Computed values

[HSE06] BaThP2 [R-3m]: cell volume (hexagonal axes, 12 atoms) = 356.3 Å³
[rigid-ion Morse (force field)] Mg3Zn5O8 [Pm]: cell volume (16 atoms) = 188.7 Å³
[EAM (force field)] Pt3Pd [I4/mmm]: cell volume = 119.2 Å³, number of atoms in the cell = 8
[r²SCAN] rock-salt LiCl [Fm-3m]: cell volume (Z = 4) = 132.0 Å³
[r2SCAN+rVV10] LaRuI [P63/mmc]: cell volume = 378.0 Å³, number of atoms in the cell = 12
[r2SCAN+rVV10] Pr3CBr5 [P-1]: cell volume (Z = 2) = 555.3 Å³, volume per atom = 30.85 Å³
[MACE-MPA-0 (machine-learned potential)] Sc2GaN3 [I4/mmm]: cell volume (12 atoms) = 132.8 Å³, volume per atom = 11.07 Å³
[PBEsol] wurtzite MgTe [P63mc]: cell volume = 133.5 Å³, number of atoms in the cell = 4
[r²SCAN] LaInGa2O6 [Pbcn]: cell volume (40 atoms) = 527.2 Å³, volume per atom = 13.18 Å³
[r²SCAN] Al4NP3 [R3m]: cell volume (hexagonal axes, Z = 3) = 428.3 Å³, volume per atom = 17.85 Å³
[r²SCAN] Rh3Hg2Sb [P-3m1]: cell volume = 101.2 Å³, number of formula units Z = 1
[SCAN] cubic Li2S: cell volume = 185.1 Å³, number of atoms in the cell = 12